compound & symmetry & functional & remark & result \\
\hline
Ru2CaP2 & I4/mmm & r2SCAN & - & cell volume (10 atoms) 161.8 Å³ \\
ordered Al0.5Ga0.5N & P4/mmm & PET-OMat-S+D3(BJ) (machine-learned potential) & - & cell volume 35.47 Å³; number of atoms in the cell 4; volume per atom 8.866 Å³ \\
CrZr5N6 & C2/m & SevenNet-0 (machine-learned potential) & not the ground state & volume of the conventional unit cell (24 atoms) 286.0 Å³ \\
Zr25Te48 & P2/m & r2SCAN & - & volume of the conventional unit cell 2330 Å³; number of atoms in the cell 73 \\
Ag2LiSbSeS3 & Pc & r2SCAN & - & unit-cell volume 386.4 Å³; number of formula units Z 2 \\
BiLa4As2Te & P2/m & PET-MAD-S 1.6 (machine-learned potential) & - & cell volume V (Z = 1) 259.2 Å³ \\
AlLa & Cmcm & r2SCAN & - & unit cell volume 425.6 Å³; number of formula units Z 8 \\
In3CuSe5 & P1 & r2SCAN & - & volume of the conventional unit cell (Z = 1) 246.5 Å³ \\
V2(HPO4)3(PO4) & P1 & r2SCAN+U & - & volume of the unit cell (25 atoms) 264.5 Å³ \\
Hf3ZrN4 & Imm2 & r2SCAN & - & unit cell volume 186.4 Å³; number of atoms in the cell 16; volume per atom 11.65 Å³ \\
Zn3TiZr2 & P4/mmm & PBEsol & - & cell volume V 101.0 Å³; number of formula units Z 1; volume per atom 16.84 Å³ \\
Ca4Co4GeSi2 & Cmcm & PBE & - & cell volume V (44 atoms) 843.0 Å³ \\
BAs3N & P1 & r2SCAN & - & conventional cell volume (Z = 14) 1577 Å³ \\
ZnBi2O4 & P4/ncc & r2SCAN & - & unit-cell volume 437.9 Å³; number of atoms in the cell 28 \\
BaReF6 & R-3 & r2SCAN & - & volume of the conventional unit cell (hexagonal axes, 24 atoms) 554.0 Å³ \\
ZnCuTi4 & P4/mmm & PET-OMat-S (machine-learned potential) & - & conventional cell volume 95.13 Å³; number of formula units Z 1 \\
InTa2Se2S2 & Imm2 & PBEsol & - & volume of the unit cell (14 atoms) 310.0 Å³ \\
PbCaGe2O6 & Fm-3m & PBEsol & - & unit cell volume 437.0 Å³; number of atoms in the cell 40 \\
BiFr4SbCl12 & P4/mmm & r2SCAN+rVV10 & - & unit cell volume (18 atoms) 580.3 Å³ \\
CsRbSn4Cl5Br5 & P1 & PBEsol & - & unit cell volume 481.1 Å³; number of formula units Z 1 \\
langasite-type calcium gallogermanate & - & r2SCAN & - & volume of the conventional unit cell (Z = 1) 279.2 Å³ \\
AuPt & P4/mmm & PBEsol & - & unit cell volume 31.89 Å³; number of atoms in the cell 2 \\
Na2Hf3N4 & R-3m & r2SCAN & - & unit cell volume (hexagonal axes) 385.0 Å³; number of formula units Z 3 \\
CSi3 & Pm & rev-vdW-DF2 & - & unit cell volume 180.6 Å³; number of formula units Z 3 \\
TaTiSi & I4/mmm & OFR2 & - & unit cell volume (12 atoms) 184.7 Å³ \\
GeBi2SeTe3 & R3m & rev-vdW-DF2 & - & conventional cell volume (hexagonal axes, Z = 3) 635.3 Å³ \\
B2 AlPd & - & LAK & - & unit cell volume 29.58 Å³; number of formula units Z 1 \\
TaZr5N6 & C2/m & r2SCAN & - & cell volume V 282.5 Å³; number of formula units Z 2 \\
LaPt2Zn & R-3m & r2SCAN & - & unit cell volume (hexagonal axes) 248.2 Å³; number of formula units Z 3 \\
Al5Ni2Hf & I4/mmm & r2SCAN+rVV10 & - & cell volume V (16 atoms) 227.0 Å³ \\
AlIn3SbAs3 & P3m1 & PBE+D3 & - & unit cell volume 234.2 Å³; number of formula units Z 1; volume per atom 29.27 Å³ \\
AgAsSe2 & R-3m & PBE & - & cell volume (hexagonal axes, 12 atoms) 262.2 Å³; volume per atom 21.85 Å³ \\